Simulation summary

[r²SCAN] Li2SrSiSe4 in I-42m: quadrupole coupling size (Sr) = 8.43 MHz, highest NQR line (Sr) = 1.40 MHz, field gradient Vzz (Si) = 0.29 ×10²¹ V/m², field gradient's asymmetry (Si) = 0.00, field gradient Vzz (Se) = 26.4 ×10²¹ V/m², field gradient's asymmetry (Se) = 0.14
[r²SCAN] HfZr14Ta in Amm2, no. 38: quadrupole coupling size (Ta) = 497 MHz, highest NQR line (Ta) = 95.8 MHz
[r2SCAN+U] CuCoF4 in Cmmm, no. 65: quadrupole coupling size (Co) = 93.5 MHz, highest NQR line (Co) = 19.7 MHz
[r²SCAN] La2ScPd3Ge4 in P-4m2, no. 115: quadrupole coupling size (Sc) = 1.86 MHz, highest NQR line (Sc) = 0.398 MHz
[r²SCAN] K2RuCl4F2 in C2/m, no. 12: quadrupole coupling size (Ru) = 174 MHz, highest NQR line (Ru) = 52.1 MHz, field gradient Vzz (Cl) = 18.0 ×10²¹ V/m², field gradient's asymmetry (Cl) = 0.20, quadrupole coupling size (Cl) = 35.5 MHz, highest NQR line (Cl) = 17.9 MHz
[r²SCAN] MnPdAu in Cm, no. 8: quadrupole coupling size (Pd) = 37.1 MHz, highest NQR line (Pd) = 10.5 MHz
[r²SCAN] Cu2CrSiS4 in I-42m, no. 121: quadrupole coupling size (Cr) = 9.51 MHz, highest NQR line (Cr) = 4.75 MHz, field gradient Vzz (Si) = 0.31 ×10²¹ V/m², field gradient's asymmetry (Si) = 0.00, field gradient Vzz (S) = 8.82 ×10²¹ V/m², field gradient's asymmetry (S) = 0.10
[r²SCAN] MgPtGa in P63/mmc, no. 194: quadrupole coupling size (Ga) = 47.1 MHz, highest NQR line (Ga) = 23.5 MHz